DFT results

crystal & symmetry & case & method & remark & result \\
\hline
In₃Ga₃S₂Te₄ & #8 & - & rVV10 & - & heat of formation -0.37 eV per atom \\
ZrB₂(101̄1) (P6/mmm)/As₂Te₃(001) (C2/m) & - & - & r2SCAN+rVV10 with HSE06 band edges & this method failed a lab check: a barrier's change between two metals on one substrate & ΦBn 0.243 eV; ΦBp 0.423 eV \\
W(110) (Im3̄m)/Sc₂O₃(110) (Ia3̄) interface & - & - & r2SCAN+rVV10 & this method failed a lab check: work of separation & work of separation W_sep 1.81 J/m² \\
As₂Se₂S & #166 & hole carriers & HSE06 + spin-orbit coupling & - & maximum PF/τ at 300 K 25 ×10¹⁰ W/(m K² s); maximum PF/τ at 600 K 62 ×10¹⁰ W/(m K² s); maximum PF/τ at 900 K 93 ×10¹⁰ W/(m K² s) \\
Y₄PdTe₂Se & #10 & - & r2SCAN+rVV10 & - & resistivity–mean free path product along the worst axis 36.8 ×10⁻¹⁶ Ω m² \\
Lu3Ti4O12 & Pnma & - & r2SCAN+U & - & energy above the convex hull 0.0 meV atom⁻¹; density ρ 7.11 g/cm^3 \\
Ag2Au6Zn & P42/mnm & - & r2SCAN & - & Drude plasma frequency 7.22 eV; Fermi velocity vF (rms) 11.2 ×10⁵ m/s; product of electrical resistivity ρ and carrier mean free path λ 11.0 ×10⁻¹⁶ Ω m²; ħω_p,min 6.93 eV; ωp,max 7.76 eV; figure of merit ρλ along the optimal transport axis 9.62 ×10⁻¹⁶ Ω m² \\
HoCoC₂ & #38 & - & r2SCAN & - & electrical resistivity along the a axis at 300 K 44 μΩ·cm; resistivity ρb at T = 300 K 70 μΩ·cm; resistivity parallel to c at 300 K 56 μΩ·cm \\